Simulation summary

- In2PSb (P3m1): PBEsol elastic constant C33 103.3 GPa, elastic constant C44 19.44 GPa, Poisson's ratio (Hill average) 0.304, Vickers hardness (empirical estimate) 3.489 GPa, longitudinal speed of sound in a polycrystal 3.924 km/s, transverse speed of sound in a polycrystal 2.084 km/s
- Zn2STe (P-4m2): PBEsol elastic constant C33 84.32 GPa, elastic constant C44 36.08 GPa, Poisson's ratio (Hill average) 0.307, longitudinal speed of sound in a polycrystal 4.388 km/s, transverse speed of sound in a polycrystal 2.318 km/s, elastic Debye temperature 269.9 K
- PdPtSe2 (P-3m1, trigonal): PBEsol elastic constant C33 201.8 GPa, elastic constant C44 5.27 GPa, Poisson's ratio (Hill average) 0.465, longitudinal speed of sound in a polycrystal 3.782 km/s, transverse speed of sound in a polycrystal 0.965 km/s, elastic Debye temperature 124.8 K
- Ga2PSb (P3m1): PBEsol elastic constant C33 144.7 GPa, elastic constant C44 29.75 GPa, Poisson's ratio (Hill average) 0.257, Vickers hardness (empirical estimate) 5.511 GPa, longitudinal speed of sound in a polycrystal 4.716 km/s, transverse speed of sound in a polycrystal 2.697 km/s
- AlB2As3 (I-4m2, tetragonal): PBE elastic constant C33 202.1 GPa, elastic constant C44 84.06 GPa, Poisson's ratio (Hill average) 0.196, Vickers hardness (empirical estimate) 11.39 GPa, longitudinal speed of sound in a polycrystal 6.687 km/s, transverse speed of sound in a polycrystal 4.113 km/s
- chalcopyrite silver aluminium selenide: PBEsol elastic constant C33 72.97 GPa, elastic constant C44 23.06 GPa, Poisson's ratio (Hill average) 0.366, longitudinal speed of sound in a polycrystal 4.138 km/s, transverse speed of sound in a polycrystal 1.903 km/s, elastic Debye temperature 221.1 K
- 2H-silver indium oxide (P6_3/mmc, hexagonal): PBEsol elastic constant C33 316.8 GPa, elastic constant C44 11.51 GPa, Poisson's ratio (Hill average) 0.382
- WNb2CN2 (P-6m2, hexagonal): PBEsol elastic constant C33 735.9 GPa, elastic constant C44 214.2 GPa, Drude plasma energy (mean over directions) 2.577 eV, Drude plasma energy (in the basal plane) 3.057 eV, Drude plasma energy (along c) 1.112 eV, resistivity times mean free path, ρλ (mean over directions) 24.47 10⁻¹⁶ Ω m²
- ruthenium(IV) oxide (P4_2/mnm, tetragonal): PBEsol elastic constant C33 580.0 GPa, elastic constant C44 115.3 GPa, highest zone-centre vibration of the computed cell 716.1 cm⁻¹, Poisson's ratio (Hill average) 0.347